Simulation summary

| Crystal | Space group | Case | Method | Polycrystalline transverse sound velocity [km s⁻¹] | Debye temperature from elastic constants [K] |
|---|---|---|---|---|---|
| orthorhombic Cs₂I₄KRb | Cmmm | - | DFT (PBEsol) | 1.158 | 103.6 |
| orthorhombic GaIrS | Pmn2₁ | - | hybrid DFT (HSE06) | 3.045 | 397.5 |
| trigonal Au₃CuNi₂Sn₆ | P-31c | - | MACE-MPA-0 (machine-learned potential) | 1.731 | 210.7 |
| rhombohedral As₄Rh₄SSe₃ | R3 | - | PET-OMAD-S+D3(BJ) (machine-learned potential) | 3.182 | 414.3 |
| orthorhombic Fe₃Hf₂Ru₃Si₃Zr | Imm2 | - | DFT (PBEsol) | 3.252 | 453.8 |
| AlIn2GaP3Sb | Pm | - | hybrid DFT (HSE06) | 2.922 | 330.6 |
| monoclinic AgBi₂Cu₃O₆ | P2₁/c | - | DFT (r2SCAN) | 1.571 | 221.1 |
| monoclinic GaInO₈V₂ | C2/m | - | PET-OMAD-S (machine-learned potential) | 3.266 | 465.7 |
| K2AgAuSe2 | C2/m | on the lattice of K2AgAuS2 | DFT (PBEsol) | 1.327 | 149.2 |
| triclinic Mo₃O₁₂W | P1 | - | PET-OMat-S (machine-learned potential) | 2.483 | 338.8 |
| trigonal Al₃AsBP₃ | P3m1 | - | DFT (r2SCAN) | 4.284 | 532.4 |
| triclinic Ag₂In₂S₃Se₃Zn₂ | P1 | - | SevenNet-0+D3(BJ) (machine-learned potential) | 1.555 | 181.1 |
| cubic As₄Hf₃Ir₄Zr | P-43m | - | AM05 | 2.273 | 286.8 |